At the DFT (r2SCAN) level, ZrGa2Al [I4/mmm] shows a mass density of 6.27 g/cc, an energy above the convex hull of competing phases of -13 meV/atom, a cohesion energy of 4.30 eV/atom and a density of states at the Fermi energy of 0.21 per eV per atom.

According to r2SCAN+U+rVV10, MgMnWBr7 [P2] has a mass density of 4.31 g/cc.

At the DFT (r2SCAN) level, Sc4TaN5 [I4/m, #87] shows a mass density of 6.48 g/cc, an energy above the convex hull of competing phases of 18 meV/atom, a cohesion energy of 6.84 eV/atom and a density of states at the Fermi energy of 0.22 per eV per atom.

According to r2SCAN+U, LiFeCrVO7 [P1, #1] has a mass density of 3.56 g/cc.

According to DFT (r2SCAN), FeRuO3F2 [P-1] has a mass density of 5.26 g/cc, an energy above the convex hull of competing phases of 67 meV/atom and a cohesion energy of 4.69 eV/atom.

According to DFT (r2SCAN), Hg6(PF6)Te4F3 [I4/m, #87] has a mass density of 6.75 g/cc, an energy above the convex hull of competing phases of -12 meV/atom and a cohesion energy of 2.66 eV/atom.

At the DFT (r2SCAN) level, SiBPO6 [P1] shows a mass density of 2.92 g/cc, an energy above the convex hull of competing phases of 49 meV/atom and a cohesion energy of 6.09 eV/atom.

According to DFT-PBEsol, InBN2 [P-4m2, #115] has a mass density of 6.435 g/cc, an average nearest-neighbor distance ⟨d_NN⟩ of 1.776 angstrom, an avg. distance from B to its 4 NNs of 1.664 angstrom and an avg. distance from In to its 4 NNs of 2.113 angstrom.

At the DFT (r2SCAN) level, BaSnS2 [P21/c, #14] shows a mass density of 4.58 g/cc, an energy above the convex hull of competing phases of 42 meV/atom and a cohesion energy of 4.27 eV/atom. Measurements on it find a density of 4.6298 g/cm³ (monoclinic, X-ray density).

According to r2SCAN+rVV10, NaBeAs [P4/nmm] has a mass density of 3.48 g/cc, an energy above the convex hull of competing phases of 19 meV/atom and a cohesion energy of 3.20 eV/atom. As measured, NaBeAs (Ni2In type, P63/mmc) has a density of 3.16 g/cm³ (directly measured density).

At the r2SCAN+rVV10 level, Cu(IO3)3 [P63, #173] shows a mass density of 5.36 g/cc, an energy above the convex hull of competing phases of 25 meV/atom and a cohesion energy of 3.00 eV/atom.

According to DFT (r2SCAN), YCo6 [I4/mmm, #139] has a mass density of 8.14 g/cc, an energy above the convex hull of competing phases of 100 meV/atom, a cohesion energy of 4.63 eV/atom and a density of states at the Fermi energy of 0.71 per eV per atom.